{"formula": "tetragonal Ga4GeSb2Se", "sg": "No. 121", "xc": "r2SCAN", "bulk modulus [GPa]": 55}
{"formula": "tetragonal AgCo2Al3", "sg": "No. 123", "xc": "r2SCAN", "formation energy [eV per atom]": -0.4}
{"formula": "monoclinic TaMo3Se7Te", "sg": "No. 8", "case": "neutral Se vacancy (V_Se) (site 3 of 7), vs. pure elements, 24 atoms/cell", "xc": "rVV10", "remark": "doubtful: it relaxed to a cell whose proportions differ from the given one's by over 8%", "formation energy [eV]": 2.8}
{"formula": "cubic Cs2TcBr6 (110)", "sg": "No. 225", "case": "3.7 Å thick layer", "xc": "r2SCAN+SOC", "remark": "doubtful: it includes the strain energy of another functional's geometry", "surface energy [J/m²]": 0.1}
{"formula": "BaGe(AsO4)2", "sg": "C2/m", "xc": "r2SCAN", "remark": "without LO-TO splitting", "highest zone-center phonon frequency [cm⁻¹]": 934}
{"formula": "orthorhombic Ti5MnRu6", "sg": "No. 71", "xc": "r2SCAN", "net magnetic moment [μB per atom]": 0.3}
{"formula": "monoclinic EuGd2BeO5", "sg": "No. 14", "xc": "r2SCAN", "other spins edge below the valence band top [eV]": 3.55, "other spins edge above the conduction band bottom [eV]": 0.14}
{"formula": "ZrTiSe4", "sg": "P2/m", "xc": "r2SCAN+rVV10", "quadrupole coupling size (Ti) [MHz]": 10.2, "highest NQR line (Ti) [MHz]": 2.19}